Calculated properties

Calculations on MnTiTe₂ (space group R3̄m) (double counting: fixed, bands: pbesol, kelvin: 600) with PBEsol+DMFT at 600 K with a fixed double counting yield a magnetic-ion PDOS normalized to the total DOS at the poorer DMFT gap edge (0 when the gap is absent or determined by a wide band) of 0.00 % and a mean persistent Mn moment (DMFT) of 4.12 Bohr magnetons. With HSE06 hybrid DFT, we obtain for the chalcopyrite ZnGeP₂(001) surface (outermost layer a half layer of P, subsurface ZnGe, from the bulk band edges) a surface ionization potential of 5.8 eV. With HSE06+SOC, we obtain for Ba₃In₂O₅Se (space group P4/mmm) an undoped Seebeck coefficient at 900 K of -558 μV/K. Calculations on MgMnB₄ (space group P6/mmm) with r2SCAN meta-GGA yield a dNN(B–B) of 1.75 Å, a first-neighbor distance r(Mn–B) of 2.33 Å and a first-neighbor distance r(Mg–B) of 2.49 Å. With HSEsol, we obtain for MgLaNi₂P₂ (space group P3̄m1) a lowest zone-centre optic mode frequency (negative when imaginary) of 121.9 1/cm. Calculations on Hf₂MoCo₃ (space group P6₃/mmc) with r2SCAN meta-GGA yield a ⟨V_Bader⟩(Hf) of 14.0 Å^3, a ⟨V_Bader⟩(Mo) of 17.5 Å^3 and a ⟨V_Bader⟩(Co) of 14.3 Å^3. Calculations on Sc₈CP₃Se₃ (space group R3̄m) with r2SCAN meta-GGA yield an incompressibility of 84 GPa. With r²SCAN+rVV10, we obtain for a neutral Ta vacancy in TlTaOBr2Cl2 (space group C2) (Ta-rich) (remark: ends as another defect, in which one Tl atom has moved into the empty site) a variation of the total magnetic moment of 1 Bohr magnetons.